Computed values

Within DFT-r2SCAN, monoclinic Ca1 Ge2 Hf1 O7 [C2] is found to have an energy above hull of 0.0 meV/atom, a cohesive energy of 5.98 eV/atom, a density of 5.40 g/cm³ and a formation energy with spin-orbit coupling of -2.699 eV/atom.
Within DFT-r2SCAN, monoclinic F5 Sb1 Sr1 [P2₁/c] is found to have an energy above hull of 62 meV/atom, a cohesive energy of 4.45 eV/atom, a density of 4.40 g/cm³ and a formation energy with spin-orbit coupling of -3.199 eV/atom.
orthorhombic Ba2 Te5 Zn1 Zr1 [Cmc2₁] was studied in r2SCAN+rVV10, where its energy above hull equals 25 meV/atom, its cohesive energy equals 4.12 eV/atom, its density equals 5.83 g/cm³ and its formation energy with spin-orbit coupling equals -1.379 eV/atom.
Ag8Cr3O12I2 [P63/m] was studied in DFT-r2SCAN, where its energy above hull equals 0.0 meV/atom, its cohesive energy equals 3.85 eV/atom, its density equals 6.21 g/cm³ and its formation energy with spin-orbit coupling equals -1.043 eV/atom.
Within DFT-r2SCAN, monoclinic Ca2 O5 S1 [C2/m] is found to have an energy above hull of 99 meV/atom, a cohesive energy of 5.16 eV/atom and a density of 2.93 g/cm³.
Within DFT-r2SCAN, monoclinic Cd1 Cs4 Sn2 Zn1 [C2/m] is found to have an energy above hull of 2 meV/atom, a cohesive energy of 1.75 eV/atom, a density of 4.32 g/cm³ and a formation energy with spin-orbit coupling of -0.278 eV/atom.
Within DFT-r2SCAN, monoclinic Al2 Mg1 O4 [Cm] is found to have an energy above hull of 25 meV/atom, a cohesive energy of 6.12 eV/atom and a density of 3.59 g/cm³. Experiment gives Al2 Mg1 O4 (Fd-3m) a cohesive energy of 6.101 eV per atom. Experiment gives Al2 Mg1 O4 (spinel, Fd-3m) a density of 3.6 g/cm³ (298 K).
Ra4VN4 [P-1] was studied in r2SCAN+rVV10, where its energy above hull equals 36 meV/atom, its cohesive energy equals 4.34 eV/atom, its density equals 7.70 g/cm³ and its formation energy with spin-orbit coupling equals -0.924 eV/atom.
monoclinic Ge1 Ra2 Se2 Te2 [P2₁/m] was studied in r2SCAN+rVV10, where its energy above hull equals 0.0 meV/atom, its cohesive energy equals 3.95 eV/atom, its density equals 6.22 g/cm³ and its formation energy with spin-orbit coupling equals -1.401 eV/atom.
Within r2SCAN+rVV10, triclinic C₁₅H₁₅N₃S [P1̄] is found to have an energy above hull of 196 meV/atom, a cohesive energy of 4.95 eV/atom and a density of 1.40 g/cm³.
monoclinic B1 Cu1 F4 [P2₁/c] was studied in DFT-r2SCAN, where its energy above hull equals 70 meV/atom, its cohesive energy equals 4.67 eV/atom and its density equals 3.51 g/cm³.
tetragonal Br4 I2 Pt1 Rb2 [I4/mmm] was studied in r2SCAN+rVV10, where its energy above hull equals 9 meV/atom, its cohesive energy equals 2.93 eV/atom, its density equals 5.15 g/cm³ and its formation energy with spin-orbit coupling equals -1.079 eV/atom.
triclinic S1 Se2 [P1] was studied in r2SCAN+rVV10, where its energy above hull equals 56 meV/atom, its cohesive energy equals 2.77 eV/atom and its density equals 3.69 g/cm³.
monoclinic O8 Rb1 S2 Y1 [P2/c] was studied in DFT-r2SCAN, where its energy above hull equals 0.0 meV/atom, its cohesive energy equals 5.07 eV/atom and its density equals 3.51 g/cm³.
Within DFT-r2SCAN, tetragonal Be1 H2 O2 [P4₁2₁2] is found to have an energy above hull of 15 meV/atom, a cohesive energy of 4.64 eV/atom and a density of 2.12 g/cm³. Measurements on Be1 H2 O2 (P212121) find a cohesive energy of 517.98 kcal/mol (single crystal, atomization enthalpy at 298.15 K) and a density of 1.926 g/cm³ (293 K, crystalline).
rhombohedral O7 Sr1 Tl2 V2 [R32] was studied in DFT-r2SCAN, where its energy above hull equals 40 meV/atom, its cohesive energy equals 5.30 eV/atom, its density equals 5.44 g/cm³ and its formation energy with spin-orbit coupling equals -2.336 eV/atom.